Calculated properties

Al$_2$Ga$_2$P$_2$AsSb [Pmm2, orthorhombic] was studied in DFT-LDA, where its cell volume equals 178.6 Å³ and its number of atoms in the cell equals 8. Ta$_4$Co$_3$IrGe$_4$ [R3m, rhombohedral] was studied in r2SCAN meta-GGA, where its unit cell volume (hexagonal axes, 36 atoms) equals 601.6 Å³. Cu$_5$InF$_8$ [R$\bar{3}$m, rhombohedral] was studied in DFT-LDA, where its unit cell volume (hexagonal axes) equals 494.3 Å³ and its number of formula units Z equals 3. Within r2SCAN meta-GGA, Zr$_2$Ti$_2$N$_3$ [C2/m, monoclinic] is found to have a unit cell volume of 172.3 Å³ and a number of formula units Z of 2. Within DFT-LDA, Na$_6$CSe [P$\bar{6}$m2, hexagonal] is found to have a cell volume V of 169.3 Å³ and a number of atoms in the cell of 8. Within PET-MAD-S 1.6 (machine-learned potential), Mg$_2$SeTe [Pmn2$_1$, orthorhombic] is found to have a cell volume of 238.9 Å³ and a number of formula units Z of 2. Within DFT (PBE), hcp Mg [P63/mmc] is found to have a unit cell volume of 45.76 Å³ and a number of atoms in the cell of 2. Within r2SCAN meta-GGA, Sc$_4$Ga$_3$Ge [Pmm2, orthorhombic] is found to have a unit-cell volume (8 atoms) of 157.4 Å³.